Simulation summary

[r²SCAN+rVV10] HfB2O5 (P21/c): cohesive energy per atom = 7.29 eV per atom